Calculations on Ti8Ga7SbO28 [P1, No. 1] with HSE06 yield a total magnetic moment per atom of 0.0 μ_B/atom.

Calculations on Ni2FeMn3 [P4/mmm, No. 123] ((110) in-plane biaxial strain of +1.5%) with r2SCAN yield a total magnetic moment per atom of 2.6 μ_B/atom.

With r2SCAN, we obtain for CoFeZr4As2 [Pm, No. 6] a total magnetic moment per atom of 0.0 μ_B/atom.

Calculations on Pt6LaB2 [R-3m, No. 166] with r2SCAN yield a total magnetic moment per atom of 0.0 μ_B/atom.

With r2SCAN+rVV10, we obtain for Sr2Hf3S8 [C2/m] a total magnetic moment per atom of 0.0 μ_B/atom.

With MS2, we obtain for CoB [Pnma, No. 62] (remark: in its own antiferromagnetic order) a total magnetic moment per atom of 0.0 μ_B/atom.

Calculations on CsIO3 [P21/m, No. 11] with r2SCANh yield a total magnetic moment per atom of 0.0 μ_B/atom.

With r2SCAN, we obtain for IrPdSrO6 [P-31c, No. 163] a total magnetic moment per atom of 0.0 μ_B/atom.

With LDA, we obtain for a 2D slab of SnVHfS6 [Cm, No. 8] (2 layers thick) a total magnetic moment per atom of 0.1 μ_B/atom.

With r2SCAN, we obtain for CrAl3Mg2S8 [R-3m, No. 166] a total magnetic moment per atom of 0.0 μ_B/atom.

With r2SCAN+rVV10, we obtain for ScMgCsTe3 [Cmcm, No. 63] a total magnetic moment per atom of 0.0 μ_B/atom.

Calculations on Be2Ni [Fd-3m, No. 227] with r2SCAN yield a total magnetic moment per atom of 0.0 μ_B/atom.

Calculations on AlBe4Co [P-6m2, No. 187] with r2SCAN yield a total magnetic moment per atom of 0.0 μ_B/atom.

Calculations on the (010) surface of Mn3Fe2Co [Cmm2] (7.9 Å film) with r2SCAN yield a total magnetic moment per atom of 3.2 μ_B/atom.

With r2SCAN+U, we obtain for Ba2V5O9 [P4/mmm] a total magnetic moment per atom of 0.0 μ_B/atom.

With HSE06+D3(BJ), we obtain for V2WS2Se4 [P3m1, No. 156] (applied [11-20]–[1-100] shear of +4.5%) a total magnetic moment per atom of 0.2 μ_B/atom.